Compound  Symmetry  Method  Result
MnGeAsO  P4/nmm  r2SCAN+rVV10  EFG tensor eigenvalue V_zz for Mn 1.16 ×10²¹ V/m²; EFG asymmetry parameter η at the Mn site 0.00; magnitude of the Mn quadrupole coupling constant 9.25 MHz; highest nuclear quadrupole resonance frequency of manganese 2.78 MHz; EFG tensor eigenvalue V_zz for Ge -9.36 ×10²¹ V/m²; EFG asymmetry parameter η at the Ge site 0.00
AlPt2MgCa  I-4m2  r²SCAN  EFG tensor eigenvalue V_zz for Ca 2.84 ×10²¹ V/m²; EFG asymmetry parameter η at the Ca site 0.00; magnitude of the Ca quadrupole coupling constant 2.80 MHz; highest nuclear quadrupole resonance frequency of calcium 0.601 MHz; EFG tensor eigenvalue V_zz for Mg 0.58 ×10²¹ V/m²; EFG asymmetry parameter η at the Mg site 0.00
Fr2NaCdF6  Fm-3m  r²SCAN  EFG tensor eigenvalue V_zz for Fr 0.00 ×10²¹ V/m²; EFG tensor eigenvalue V_zz for Na 0.00 ×10²¹ V/m²; EFG tensor eigenvalue V_zz for Cd 0.00 ×10²¹ V/m²; EFG tensor eigenvalue V_zz for F 13.3 ×10²¹ V/m²; EFG asymmetry parameter η at the F site 0.00
InZnAu2Sr  I-4m2  r²SCAN  EFG tensor eigenvalue V_zz for Sr 4.79 ×10²¹ V/m²; EFG asymmetry parameter η at the Sr site 0.00; magnitude of the Sr quadrupole coupling constant 35.3 MHz; highest nuclear quadrupole resonance frequency of strontium 5.89 MHz; EFG tensor eigenvalue V_zz for Zn -0.20 ×10²¹ V/m²; EFG asymmetry parameter η at the Zn site 0.00